DFT results

| crystal | symmetry | functional | V-site bond length averaged over the 4 nearest neighbours [Å] |
|---|---|---|---|
| VPtS2Te2 | P2/m | r2SCAN+D3(BJ) | 2.386 |